Computed values

monoclinic Bi1 Sb2 Se3 Y6 in C2/m by r²SCAN+rVV10 -> elastic constant (C44) 76.3 GPa, elastic constant (C55) 35.3 GPa, elastic constant (C66) 33.3 GPa, elastic constant (C15) 19.2 GPa, elastic constant (C25) -12.0 GPa, elastic constant (C35) -9.3 GPa
Ca[B(OH)4]2·2H2O in P2/c by r²SCAN+rVV10 -> elastic constant (C46) -6.4 GPa
rhombohedral potassium manganese bromide (K$_{4}$MnBr$_{6}$) in R-3c by r²SCAN+U+rVV10 -> elastic constant (C11) 31.0 GPa, elastic constant (C12) 12.8 GPa, elastic constant (C13) 10.7 GPa, elastic constant (C33) 37.0 GPa, elastic constant (C44) 11.6 GPa, elastic constant (C14) 0.4 GPa
triclinic C$_{18}$H$_{22}$N$_{4}$O$_{6}$ in P-1 by r²SCAN+rVV10 -> elastic constant (C45) -1.7 GPa, elastic constant (C46) 3.7 GPa, elastic constant (C56) -0.6 GPa
monoclinic hafnium zirconium nickel arsenide (Hf$_{2}$ZrNi$_{4}$As$_{4}$) in Pm by DFT (r2SCAN) -> elastic constant (C11) 224 GPa, elastic constant (C12) 99.6 GPa, elastic constant (C13) 100 GPa, elastic constant (C22) 234 GPa, elastic constant (C23) 113 GPa, elastic constant (C33) 260 GPa
monoclinic gallium chromium oxide (GaCrO$_{3}$) in C2/c by r²SCAN+U -> elastic constant (C44) 104 GPa, elastic constant (C55) 75.7 GPa, elastic constant (C66) 62.7 GPa, elastic constant (C15) 4.7 GPa, elastic constant (C25) 21.6 GPa, elastic constant (C35) -7.3 GPa
tetragonal La$_{8}$RuRh$_{5}$ intermetallic in I-4 by DFT (r2SCAN) -> elastic constant (C16) -1.7 GPa
Fe2(PO4)Cl in C2/c by r²SCAN+U -> elastic constant (C44) 34.4 GPa, elastic constant (C55) 35.9 GPa, elastic constant (C66) 19.8 GPa, elastic constant (C15) -3.0 GPa, elastic constant (C25) -18.0 GPa, elastic constant (C35) -6.2 GPa
CdBeTe2 in Cm by r²SCAN+rVV10 -> elastic constant (C44) 26.8 GPa, elastic constant (C55) 24.8 GPa, elastic constant (C66) 17.7 GPa, elastic constant (C15) 1.7 GPa, elastic constant (C25) 5.1 GPa, elastic constant (C35) -8.1 GPa
triclinic chromium vanadium selenide (CrV$_{3}$Se$_{6}$) in P-1 by DFT (r2SCAN) -> elastic constant (C45) 2.8 GPa, elastic constant (C46) -5.2 GPa, elastic constant (C56) 0.3 GPa
monoclinic Ca1 Fe1 O6 Si2 in C2/c by r²SCAN+U -> elastic constant (C44) 67.8 GPa, elastic constant (C55) 44.9 GPa, elastic constant (C66) 26.0 GPa, elastic constant (C15) 18.1 GPa, elastic constant (C25) 13.6 GPa, elastic constant (C35) 27.6 GPa
orthorhombic Sr$_{2}$RhPdIn$_{4}$ intermetallic in Amm2 by DFT (r2SCAN) -> elastic constant (C11) 94.3 GPa, elastic constant (C12) 61.3 GPa, elastic constant (C13) 30.8 GPa, elastic constant (C22) 105 GPa, elastic constant (C23) 37.6 GPa, elastic constant (C33) 61.2 GPa
rhombohedral Mg$_{2}$FeCo$_{3}$ intermetallic in R-3m by DFT (r2SCAN) -> elastic constant (C11) 219 GPa, elastic constant (C12) 78.1 GPa, elastic constant (C13) 65.3 GPa, elastic constant (C33) 226 GPa, elastic constant (C44) 58.2 GPa, elastic constant (C14) 9.0 GPa
monoclinic silver gold selenide (AgAuSe) in C2/m by DFT (r2SCAN) -> elastic constant (C46) -3.3 GPa
AlW2MoO8 in P2/c by r²SCAN+U -> elastic constant (C11) 382 GPa, elastic constant (C12) 157 GPa, elastic constant (C13) 174 GPa, elastic constant (C22) 325 GPa, elastic constant (C23) 171 GPa, elastic constant (C33) 268 GPa
monoclinic Cr1 La1 O1 Se2 in C2/m by DFT (r2SCAN) -> elastic constant (C11) 162 GPa, elastic constant (C12) 65.5 GPa, elastic constant (C13) 56.0 GPa, elastic constant (C22) 169 GPa, elastic constant (C23) 59.5 GPa, elastic constant (C33) 166 GPa